Computed values

compound	symmetry	method	remark	result
NiGeTeO$_{6}$	P$\bar{3}$1c, trigonal	r2SCAN+U	-	total spin moment 0.00 μB/formula unit
Co$_{10}$CuPd	Cm, monoclinic	MS-B86bl	another spin order may be lower	total magnetic moment 17.6 μB per formula unit
Li$_{3}$NbS$_{4}$	P$\bar{4}$3m, cubic	DFT-r2SCAN	-	magnetic moment 0.00 μB/formula unit
ScTiN	Pnma, orthorhombic	DFT-r2SCAN	-	total spin moment 0.00 μB per formula unit
W3VS4Te4	P3m1	PBE+D3(BJ)	another spin order may be lower	net magnetic moment 0.72 μB/formula unit
Mg$_{3}$O$_{2}$S	Immm, orthorhombic	r2SCAN+rVV10	-	net moment 0.00 μB/formula unit
LaIn$_{5}$	Immm, orthorhombic	DFT-r2SCAN	-	magnetic moment 0.00 μB/formula unit
LuThRh	Pnma, orthorhombic	DFT-r2SCAN	-	total magnetic moment per formula unit 0.00 μB
Cu$_{3}$ZrO$_{4}$	P2$_{1}$/c, monoclinic	DFT-r2SCAN	-	net magnetic moment 0.00 μB/formula unit
B2AsP	Pmn21	DFT-r2SCAN	-	net moment 0.00 μB/formula unit
ThCr$_{2}$Si$_{2}$C	P4/mmm, tetragonal	DFT-r2SCAN	the magnetic order is undecided	total spin moment 0.00 μB per formula unit
ZnAl$_{4}$SiAs$_{6}$	I$\bar{4}$2d, tetragonal	HSEsol	-	total spin moment 0.00 μB/formula unit
LiMnP3O9	P212121	r2SCAN+U	the magnetic order is undecided	net magnetic moment 0.00 μB per formula unit
CdAlAsS	R3m, rhombohedral	DFT-HSE06	-	net magnetic moment 0.00 μB/formula unit
Cr$_{2}$FeAl	F$\bar{4}$3m, cubic	optB86b-vdW	doubtful	net moment 1.02 μB/formula unit
GaB$_{4}$As$_{5}$	I$\bar{4}$m2, tetragonal	r2SCAN+rVV10	-	magnetic moment 0.00 μB per formula unit